1. ScPuO4 (space group R-3m): DFT-r2SCAN unit cell volume (hexagonal axes, Z = 3) 209.0 Å³
2. trigonal Mo2SSe2Te (space group P3m1, trigonal): rev-vdW-DF2 volume of the unit cell 125.0 Å³, number of atoms in the cell 6
3. rhombohedral La5Al8 (space group R3m, rhombohedral): DFT-r2SCAN cell volume (hexagonal axes) 955.5 Å³, number of atoms in the cell 39
4. tetragonal LaIr2Al2 (space group I4/mmm, tetragonal): r2SCAN+SOC volume of the conventional unit cell (Z = 2) 190.9 Å³, volume per atom 19.09 Å³
5. orthorhombic CsAu2P (space group Cmcm, orthorhombic): DFT-PBEsol volume of the conventional unit cell 490.8 Å³, number of atoms in the cell 16, volume per atom 30.68 Å³
6. rhombohedral In3AlAs3P (space group R3m, rhombohedral): PET-OMat-S (machine-learned potential) cell volume (hexagonal axes) 653.2 Å³, number of formula units Z 3
7. tetragonal Sn2O (space group P4_2/mnm, tetragonal): DFT-HSE06 volume of the conventional unit cell 128.2 Å³, number of atoms in the cell 6
8. cubic SrAl2Y (space group Fm-3m, cubic): DFT-HSE06 unit cell volume 423.9 Å³, number of atoms in the cell 16, volume per atom 26.49 Å³
9. orthorhombic TiAt2Br (space group Amm2, orthorhombic): r2SCAN+rVV10 unit cell volume (16 atoms) 569.0 Å³
10. KTbTe2 (space group R-3m): r2SCAN+rVV10 cell volume (hexagonal axes) 421.8 Å³, number of formula units Z 3, volume per atom 35.15 Å³
11. monoclinic YHOSe (space group P2_1/m, monoclinic): DFT-HSE06 volume of the conventional unit cell 134.1 Å³, number of atoms in the cell 8
12. NbNO5 (space group P4/nmm): MACE-MPA-0 (machine-learned potential) cell volume 159.9 Å³, number of formula units Z 2, volume per atom 11.42 Å³